DFT results

* Nb2AlC MAX phase (P63/mmc): r2SCAN ρ(300 K) 16.1 uOhm cm [lab value: resistivity 29 μΩ cm (300 K)]
* KIrF5 (C2/c): r2SCAN ρ_calc 5.07 g/cm^3, E_compound − E_competing phases -1 meV per atom, energy of cohesion 3.92 eV/atom